DFT results

[r²SCAN] Fe2P-type Pt₂Ge: unscreened Drude plasma frequency ħω_p = 4.29 eV, lowest principal unscreened plasma frequency = 3.80 eV, ħω of the lowest plasmon = 15.52 eV, solar absorptance at zero transmittance = 44 %, T_vis of a 10 nm film = 16 %, hyperbolic bandwidth = 0.19 eV
[r²SCAN] InCd₃ (#221): unscreened Drude plasma frequency ħω_p = 9.50 eV, ħω of the lowest plasmon = 8.70 eV, −Re(ε)/Im(ε) at a wavelength of 633 nm = 3.1, solar absorptance at zero transmittance = 9 %, T_vis of a 10 nm film = 19 %, average interband dielectric loss factor ε″ over the 800–2500 nm band = 49
[r²SCAN] RhCuCa₂N₂ (#47): unscreened Drude plasma frequency ħω_p = 4.05 eV, lowest principal unscreened plasma frequency = 0.61 eV, ħω of the lowest plasmon = 11.95 eV, solar absorptance at zero transmittance = 55 %, hyperbolic bandwidth = 1.78 eV
[r²SCAN] Al₃Ni₅Si₂ (#63): unscreened Drude plasma frequency ħω_p = 4.69 eV, lowest principal unscreened plasma frequency = 3.04 eV, ħω of the lowest plasmon = 18.78 eV, −Re(ε)/Im(ε) at a wavelength of 633 nm = 0.21, solar absorptance at zero transmittance = 44 %, T_vis of a 10 nm film = 39 %
[r²SCAN] Ge₅Se₆ (#12): unscreened Drude plasma frequency ħω_p = 2.92 eV, lowest principal unscreened plasma frequency = 2.73 eV, ħω of the lowest plasmon = 18.30 eV, solar absorptance at zero transmittance = 48 %, T_vis of a 10 nm film = 15 %, hyperbolic bandwidth = 0.00 eV
[r²SCAN] LaAgAu (Pmma): unscreened Drude plasma frequency ħω_p = 4.23 eV, lowest principal unscreened plasma frequency = 3.77 eV, ħω of the lowest plasmon = 11.04 eV, −Re(ε)/Im(ε) at a wavelength of 633 nm = 0.91, solar absorptance at zero transmittance = 35 %, T_vis of a 10 nm film = 43 %
[r²SCAN] NaZn13-type Cu₁₃La: unscreened Drude plasma frequency ħω_p = 5.01 eV, ħω of the lowest plasmon = 7.25 eV, −Re(ε)/Im(ε) at a wavelength of 633 nm = 0.88, solar absorptance at zero transmittance = 27 %, T_vis of a 10 nm film = 32 %, average interband dielectric loss factor ε″ over the 800–2500 nm band = 43
[r²SCAN] Au₆AgCu₂ (#12): unscreened Drude plasma frequency ħω_p = 7.96 eV, lowest principal unscreened plasma frequency = 7.43 eV, −Re(ε)/Im(ε) at a wavelength of 633 nm = 1.7, solar absorptance at zero transmittance = 21 %, T_vis of a 10 nm film = 47 %, hyperbolic bandwidth = 0.00 eV
[r²SCAN] Y2Mg3Au9 (C222): unscreened Drude plasma frequency ħω_p = 4.50 eV, lowest principal unscreened plasma frequency = 4.28 eV, −Re(ε)/Im(ε) at a wavelength of 633 nm = 0.37, solar absorptance at zero transmittance = 34 %, T_vis of a 10 nm film = 26 %, hyperbolic bandwidth = 0.00 eV
[r²SCAN] Pu5Ru3 (I4/mcm): unscreened Drude plasma frequency ħω_p = 1.97 eV, ħω of the lowest plasmon = 12.97 eV, −Re(ε)/Im(ε) at a wavelength of 633 nm = 0.08, solar absorptance at zero transmittance = 37 %, T_vis of a 10 nm film = 16 %, hyperbolic bandwidth = 0.00 eV
[r²SCAN] Pt₂HfSr (#123): unscreened Drude plasma frequency ħω_p = 4.91 eV, lowest principal unscreened plasma frequency = 3.98 eV, ħω of the lowest plasmon = 11.62 eV, −Re(ε)/Im(ε) at a wavelength of 633 nm = 0.12, solar absorptance at zero transmittance = 42 %, T_vis of a 10 nm film = 38 %
[r²SCAN] AuPtBa₂ (#225): unscreened Drude plasma frequency ħω_p = 4.72 eV, ħω of the lowest plasmon = 9.00 eV, interband transition threshold = 0.85 eV, solar absorptance at zero transmittance = 55 %, T_vis of a 10 nm film = 32 %, average interband dielectric loss factor ε″ over the 800–2500 nm band = 2.2
[r²SCAN] Al₅Ag₅Mg₂ (#47): unscreened Drude plasma frequency ħω_p = 5.28 eV, lowest principal unscreened plasma frequency = 4.87 eV, ħω of the lowest plasmon = 11.91 eV, −Re(ε)/Im(ε) at a wavelength of 633 nm = 0.47, solar absorptance at zero transmittance = 30 %, T_vis of a 10 nm film = 17 %
[r²SCAN] Sr2Cu6Al3 (R-3c): unscreened Drude plasma frequency ħω_p = 3.21 eV, lowest principal unscreened plasma frequency = 2.88 eV, ħω of the lowest plasmon = 12.26 eV, −Re(ε)/Im(ε) at a wavelength of 633 nm = 0.51, solar absorptance at zero transmittance = 36 %, T_vis of a 10 nm film = 29 %
[r²SCAN] Au₈Ag₃Sr (#160): unscreened Drude plasma frequency ħω_p = 4.76 eV, lowest principal unscreened plasma frequency = 4.32 eV, −Re(ε)/Im(ε) at a wavelength of 633 nm = 1.0, solar absorptance at zero transmittance = 34 %, T_vis of a 10 nm film = 38 %, hyperbolic bandwidth = 0.00 eV
[r²SCAN] Ni₉HfSi₂ (#123): unscreened Drude plasma frequency ħω_p = 2.25 eV, ħω of the lowest plasmon = 18.83 eV, −Re(ε)/Im(ε) at a wavelength of 633 nm = 0.33, solar absorptance at zero transmittance = 39 %, T_vis of a 10 nm film = 19 %, hyperbolic bandwidth = 0.00 eV
[r²SCAN] AuBaGe (#187): unscreened Drude plasma frequency ħω_p = 4.11 eV, lowest principal unscreened plasma frequency = 1.70 eV, ħω of the lowest plasmon = 2.91 eV, transparency bandwidth above the plasmon resonance = 0.00 eV, −Re(ε)/Im(ε) at a wavelength of 633 nm = 0.27, solar absorptance at zero transmittance = 49 %
[r²SCAN] Al₂PtNi (#123): unscreened Drude plasma frequency ħω_p = 7.05 eV, lowest principal unscreened plasma frequency = 6.73 eV, ħω of the lowest plasmon = 20.00 eV, solar absorptance at zero transmittance = 36 %, T_vis of a 10 nm film = 30 %, hyperbolic bandwidth = 0.00 eV
[r²SCAN] ZnNi₂Si (#225): unscreened Drude plasma frequency ħω_p = 7.42 eV, ħω of the lowest plasmon = 19.20 eV, −Re(ε)/Im(ε) at a wavelength of 633 nm = 0.10, solar absorptance at zero transmittance = 38 %, T_vis of a 10 nm film = 50 %, average interband dielectric loss factor ε″ over the 800–2500 nm band = 2.0
[r²SCAN] Nb₄TaBa₂O₉ (#123): unscreened Drude plasma frequency ħω_p = 3.05 eV, lowest principal unscreened plasma frequency = 0.85 eV, ħω of the lowest plasmon = 13.49 eV, interband transition threshold = 0.69 eV, solar absorptance at zero transmittance = 62 %, T_vis of a 10 nm film = 51 %
[r²SCAN] Pt₃RuSr₂Ge₄ (#115): unscreened Drude plasma frequency ħω_p = 3.88 eV, lowest principal unscreened plasma frequency = 2.58 eV, ħω of the lowest plasmon = 14.38 eV, −Re(ε)/Im(ε) at a wavelength of 633 nm = 0.29, solar absorptance at zero transmittance = 41 %, T_vis of a 10 nm film = 29 %
[r²SCAN] Al₂Zn₄Ca₃ (#12): unscreened Drude plasma frequency ħω_p = 4.31 eV, lowest principal unscreened plasma frequency = 3.67 eV, ħω of the lowest plasmon = 12.31 eV, −Re(ε)/Im(ε) at a wavelength of 633 nm = 0.68, solar absorptance at zero transmittance = 34 %, T_vis of a 10 nm film = 30 %
[r²SCAN] Al₄Ir₂Ca (#62): unscreened Drude plasma frequency ħω_p = 3.57 eV, lowest principal unscreened plasma frequency = 2.86 eV, ħω of the lowest plasmon = 17.48 eV, −Re(ε)/Im(ε) at a wavelength of 633 nm = 0.59, solar absorptance at zero transmittance = 35 %, T_vis of a 10 nm film = 29 %
[r²SCAN] CuHfB (#63): unscreened Drude plasma frequency ħω_p = 4.03 eV, lowest principal unscreened plasma frequency = 1.99 eV, ħω of the lowest plasmon = 19.18 eV, solar absorptance at zero transmittance = 50 %, T_vis of a 10 nm film = 26 %, hyperbolic bandwidth = 0.33 eV